{"compound": "(100)-oriented Ti2VSi2Ge surface", "space_group": "No. 65", "system": "10.6 Å thin film", "method": "PBEsol+DMFT", "electronic heat capacity coefficient γ [mJ/(mol K²)]": 12.726}
{"compound": "Nd4Bi3", "space_group": "I-43d", "method": "r2SCAN+rVV10", "energy above hull [meV/atom]": 26, "states at Fermi level [per eV per atom]": 0.80, "unenhanced Sommerfeld coefficient [mJ/(mol K²)]": 13.16, "density [g/cm³]": 8.93, "net moment without 4f moments [μB per formula unit]": 2.42, "formation energy with spin-orbit coupling [eV/atom]": -1.024}